B<sub>6</sub>P (boron subphosphide) in Cmce, No. 64
functional: r²SCAN, harmonic
ratio of upper to lower edge energy of the lowest-energy phonon gap with the r2SCAN meta-GGA (taken as 1 if gapless): 1.02
zero-point energy (r2SCAN): 128.3 meV atom⁻¹
harmonic vibrational entropy at 298 K from r2SCAN: 42.7 J/(mol K)

SrPdO<sub>2</sub> in Cmme, No. 67
functional: r²SCAN
E_above_hull: 81 meV atom⁻¹
cohesive energy: 4.71 eV/atom
density of states at the Fermi level: 0.38 per eV per atom
Sommerfeld parameter γ from the bare DOS at E<sub>F</sub>: 3.56 mJ/(mol K²)
mass per unit volume: 6.63 g/cc

IrCo<sub>2</sub>Al (110) surface in P4/mmm, No. 123, slab thickness = 7.4 Å
functional: PBEsol+DMFT
electronic specific heat coefficient C<sub>el</sub>/T: 27.700 mJ/(mol K²)

CaIr2Sb2 in P4/nmm
functional: r²SCAN
E_above_hull: 78 meV atom⁻¹
cohesive energy: 4.82 eV/atom
density of states at the Fermi level: 0.40 per eV per atom
Sommerfeld parameter γ from the bare DOS at E<sub>F</sub>: 4.75 mJ/(mol K²)
mass per unit volume: 10.43 g/cc
ΔE<sub>f</sub> with SOC: -0.518 eV/atom

Ni<sub>3</sub>Au<sub>2</sub>Sn<sub>2</sub> in R-3m, No. 166
functional: r²SCAN
E_above_hull: 103 meV atom⁻¹
cohesive energy: 3.95 eV/atom
density of states at the Fermi level: 0.45 per eV per atom
Sommerfeld parameter γ from the bare DOS at E<sub>F</sub>: 7.42 mJ/(mol K²)
mass per unit volume: 12.2 g/cc
ΔE<sub>f</sub> with SOC: -0.056 eV/atom

Sc<sub>3</sub>Sn<sub>5</sub> in Fddd, No. 70
functional: r²SCAN
E_above_hull: 144 meV atom⁻¹
cohesive energy: 3.93 eV/atom
density of states at the Fermi level: 0.45 per eV per atom
Sommerfeld parameter γ from the bare DOS at E<sub>F</sub>: 8.48 mJ/(mol K²)
mass per unit volume: 6.14 g/cc
ΔE<sub>f</sub> with SOC: -0.386 eV/atom

thiospinel MnSc<sub>2</sub>S<sub>4</sub>
functional: r²SCAN
phonon contribution to the entropy (T = 50 K): 12.6 J/(mol K)
phonon contribution to the entropy (T = 100 K): 50.4 J/(mol K)
phonon contribution to the entropy (T = 200 K): 130.2 J/(mol K)
phonon contribution to the entropy (T = 298 K): 189.7 J/(mol K)
phonon contribution to the entropy (T = 600 K): 305.2 J/(mol K)
phonon contribution to the entropy (T = 1000 K): 392.7 J/(mol K)

Na<sub>6</sub>SnCl<sub>8</sub> in Fm-3m, No. 225
functional: r²SCAN+rVV10
C<sub>V</sub> at 50 K: 129 J/(mol K)
C<sub>V</sub> at 100 K: 266 J/(mol K)
C<sub>V</sub> at 200 K: 340 J/(mol K)
C<sub>V</sub> at 298 K: 358 J/(mol K)
C<sub>V</sub> at 600 K: 370 J/(mol K)
C<sub>V</sub> at 1000 K: 372 J/(mol K)

K<sub>2</sub>U<sub>2</sub>TiS<sub>6</sub> in C2/m, No. 12
functional: r²SCAN+rVV10
E_above_hull: 53 meV atom⁻¹
cohesive energy: 5.10 eV/atom
density of states at the Fermi level: 0.31 per eV per atom
Sommerfeld parameter γ from the bare DOS at E<sub>F</sub>: 8.1 mJ/(mol K²)
mass per unit volume: 4.54 g/cc
ΔE<sub>f</sub> with SOC: -1.718 eV/atom

MgFe6Sn6 in P6/mmm
functional: r²SCAN
E_above_hull: 97 meV atom⁻¹
cohesive energy: 3.72 eV/atom
density of states at the Fermi level: 0.22 per eV per atom
Sommerfeld parameter γ from the bare DOS at E<sub>F</sub>: 6.6 mJ/(mol K²)
mass per unit volume: 7.97 g/cc
ΔE<sub>f</sub> with SOC: 0.068 eV/atom

KAuO<sub>2</sub> (potassium aurate) in Pmmm, No. 47
functional: r²SCAN
C<sub>V</sub> at 50 K: 23.2 J/(mol K)
C<sub>V</sub> at 100 K: 46.0 J/(mol K)
C<sub>V</sub> at 200 K: 69.6 J/(mol K)
C<sub>V</sub> at 298 K: 82.0 J/(mol K)
C<sub>V</sub> at 600 K: 94.4 J/(mol K)
C<sub>V</sub> at 1000 K: 97.6 J/(mol K)

V<sub>3</sub>Ag in Cmmm, No. 65
functional: r²SCAN
frequency of the lowest Γ-point optical mode (negative values denote imaginary frequencies): 39.58 1/cm
orientation-averaged linear thermal expansion coefficient α<sub>L</sub>(300 K): 9.901 10⁻⁶/K
heat-capacity-weighted average of the mode Grüneisen parameters at 300 K: 1.782
constant-pressure heat capacity (Cp) at 300 K: 97.16 J/(mol K)
entropy S at T = 298.15 K: 126.00 J/(mol K)